First-principles data

Task: estimate the r2SCAN meta-GGA result for CaNiAsH2 in P63/mmc.
Answer: density of electronic states at εF 0.20 per eV per atom

Q: What does a dielectric-dependent hybrid with spin–orbit coupling give for β-In0.25Ga1.75O3/β-Al0.75In0.5Ga0.75O3 on β-Al0.25In0.25Ga1.5O3(010)?
A: The electron barrier from the first layer into the second layer is 0.219 eV, the theoretical band gap Eg of the first layer is 4.79 eV and the theoretical band gap Eg of the second layer is 4.96 eV.

Q: What does r2SCAN meta-GGA give for Rb2Sr2WO6 in C2/m?
A: The effective mass of holes in the b direction is 3.3 m_e, the valence-band hole effective mass at an angle of 9° to a is 4.3 m_e and the hole effective mass at 9° from the c* axis is 12 m_e.

Task: estimate the r2SCAN meta-GGA result for YRhAs in Pnma.
Answer: Im ε_inter at ħω = 3 eV 13 and Im ε_inter at ħω = 5 eV 8.1

Q: What does r2SCAN meta-GGA give for Mg12AlB17O39 in I-4, tetragonal?
A: The shear elastic modulus is 86 GPa and the Young's modulus of elasticity is 221 GPa.

Q: What does HSE06 hybrid DFT give for C2H8MnN2O4Te2 in P21/c, monoclinic (at 8 gigapascals)?
A: The me* is 0.64 m_e.

Task: estimate the r2SCAN with HSE06 band edges result for Mg on Be's site in BeCN2 in I-42d (in equilibrium with the phases into which the crystal would decompose) (remark: further charges may be stable).
Answer: formation energy E_f of the defect with charge 0 for a Fermi level at the top of the valence band 0.67 eV

Q: What does PBEsol+D3 give for BaCa3Te4 in Pm-3m?
A: The volume per atom is 33.7 Å³/atom.

Task: estimate the r2SCAN meta-GGA result for ordered Cs0.5RbK0.5TeO3 in P321, trigonal.
Answer: ab-plane effective electron mass 0.98 m_e and effective mass of electrons along the crystallographic c axis 2.3 m_e

Q: What does r2SCAN meta-GGA give for the Cu3AsTe4(111) surface in I-42m, tetragonal?
A: The surface energy per unit area is 0.33 J m⁻².

Task: estimate the r2SCAN meta-GGA result for ordered Mg0.2Hg0.8Se0.6Te0.4 in R3m, rhombohedral (with the lattice vectors of MgCd4Se3Te2).
Answer: mean distance to the closest neighbouring atom 2.689 Å and mean bond length between the Hg site and its 4 nearest neighbours 2.732 Å

Q: What does r2SCAN meta-GGA give for Ag2CdGeS4 in I-42m, tetragonal (temp. 300 K)?
A: The κph is 0.64 W m-1 K-1, the κ_lat without phonon-isotope scattering is 0.65 W m-1 K-1, the lattice thermal conductivity including grain-boundary scattering (100 nm grains) is 0.55 W m-1 K-1, the lattice thermal diffusivity (D_lat) is 0.39 mm²/s, the CV is 1.66 MJ/(m³ K) and the heat-capacity-weighted anharmonic phonon linewidth as a percentage of frequency is 5.6.

Task: estimate the r2SCAN meta-GGA result for La2NCl3 in Ibam, orthorhombic.
Answer: first-order pressure coefficient of the electronic gap -97.0 meV/GPa, theoretical volume deformation potential of the band gap aV 4.43 eV, theoretical V(∂Eg^dir/∂V) 4.43 eV and K 45.6 GPa

Q: What does r2SCAN+rVV10 give for Rb2Tl2Te3 in C2/m, monoclinic?
A: The Rb 4p PDOS per atom integrated over occupied states is 6.0, the centre of gravity of the occupied Rb 4p states with respect to the Fermi energy is -11.61 eV, the Tl 6s PDOS per atom integrated over occupied states is 1.6, the centre of gravity of the occupied Tl 6s states with respect to the Fermi energy is -5.57 eV, the Tl 6p PDOS per atom integrated over occupied states is 1.4 and the Te 5s PDOS per atom integrated over occupied states is 1.8.

Task: estimate the r2SCAN meta-GGA result for Sr2Zn2SnSi in P-6m2.
Answer: Im ε_inter at ħω = 0.5 eV 8.7, Im ε_inter at ħω = 0.75 eV 2.8, Im ε_inter at ħω = 1 eV 0.42, Im ε_inter at ħω = 1.25 eV 23, Im ε_inter at ħω = 1.5 eV 21 and Im ε_inter at ħω = 2 eV 20

Task: estimate the r2SCAN+rVV10 result for La2Ni2Se5 in P4/mmm, tetragonal.
Answer: volume per atom 21.3 Å³/atom

Q: What does HSE06 with spin–orbit coupling give for hole transport in Bi2Hg3S2Cl8 in C2/m, monoclinic?
A: The largest ratio of power factor to scattering time at 300 K is 12 ×10¹⁰ W/(m K² s), the largest ratio of power factor to scattering time at 600 K is 15 ×10¹⁰ W/(m K² s) and the largest ratio of power factor to scattering time at 900 K is 16 ×10¹⁰ W/(m K² s).

Task: estimate the r2SCAN meta-GGA result for ZrNb3Mn4Si4 in Pm (remark: the magnetic order is undecided).
Answer: net magnetic moment μ 0.00 μ_B/atom

Q: What does r2SCAN+rVV10 give for SmOBr in P4/nmm, tetragonal (temp. 300 K)?
A: The lattice thermal conductivity along the a axis is 9.1 W m-1 K-1, the κ_lat (b axis) is 9.1 W m-1 K-1 and the κL,c is 1.4 W m-1 K-1.

Task: estimate the r2SCAN meta-GGA result for Nb3MoRu in Cmcm, orthorhombic.
Answer: volume per atom 16.6 Å³/atom

Q: What does PBEsol with spin–orbit coupling give for D019 MoIr3?
A: The temperature coefficient of resistance (TCR) at 300 K is 0.37 % per K, the electrical resistivity at 77 K is 2.2 uOhm cm, the 300 K resistivity of a 8 nm line along the most conductive of the three axes is 23 uOhm cm, the 300 K current-weighted mean free path of conduction electrons is 6.7 nm, the Drude relaxation time at 300 K is 12 fs and the electronic thermal conductivity from the Wiedemann–Franz law at 300 K is 45 W m-1 K-1.

Task: estimate the SCAN+rVV10 result for ordered Hf0.5Zr0.5S0.5Te0.5Se in Pm, monoclinic (biaxially strained by -0.75% in the (100) plane) (remark: doubtful: the gap is so narrow that the bands may be crossed or inverted).
Answer: theoretical direct band gap 0.246 eV

Q: What does HSE06 hybrid DFT give for K3Si3N5 in P-1, triclinic?
A: The volume per atom is 13.7 Å³/atom.

Task: estimate the r2SCAN meta-GGA result for CaCuZnSi2 in I-4m2, tetragonal.
Answer: volume per atom 16.8 Å³/atom

Q: What does r2SCAN meta-GGA give for Y2TiRh4Ge3 in P-4m2, tetragonal?
A: The Y 4d projected DOS at the Fermi level (states/eV per Y atom) is 0.57, the Ti 3d projected DOS at the Fermi level (states/eV per Ti atom) is 1.12, the Rh 4d projected DOS at the Fermi level (states/eV per Rh atom) is 0.32, the Ge 4s projected DOS at the Fermi level (states/eV per Ge atom) is 0.038 and the Ge 4p projected DOS at the Fermi level (states/eV per Ge atom) is 0.32.

Q: What does HSE06 hybrid DFT give for Hf on Y's site next to Si on Y's site in cubic Y2O3 in Ia-3?
A: The total magnetisation (charge state +3) is 1 μ_B, the total magnetisation (charge state +2) is 0 μ_B, the total magnetisation (charge state 0) is 0 μ_B, the total magnetisation (charge state -1) is 1 μ_B and the total magnetisation (charge state -2) is 0 μ_B.

Task: estimate the r2SCAN meta-GGA result for the (11-22) surface of Mg5Hg3 in P63/mcm.
Answer: workfunction 3.85 eV

Q: What does r2SCAN+rVV10 give for Rb3Ge2Br5Cl2 in I4/mmm, tetragonal?
A: The splitting of the top two valence bands is 0.43 eV.

Q: What does r2SCAN meta-GGA give for LaFeCoP2 in I-4m2?
A: The ratio of absorption cross-section to particle volume for a small sphere suspended in water at wavelengths of 400 to 700 nm is 19 μm²/μm³ and the ratio of absorption cross-section to particle volume for a small sphere suspended in water at wavelengths of 700 to 1350 nm is 6.7 μm²/μm³.

Q: What does GGA-PBEsol give for cubic perovskite SrSiO3 (-0.8% uniaxial deformation along [110])?
A: The E_strained − E_unstrained is 0.880 meV/atom and the uniaxial stress (tension positive) is -3.272 GPa.

Q: What does r2SCAN meta-GGA give for SbP4O12 in C2/c, monoclinic?
A: The E above hull is 42 meV/atom, the E_coh is 4.99 eV/atom, the mass density is 3.49 g/cc and the formation energy with SOC is -2.037 eV/atom.

Task: estimate the PET-OMat-S (machine-learned potential) result for MgY2Ag in Amm2, orthorhombic.
Answer: volume per atom 26.1 Å³/atom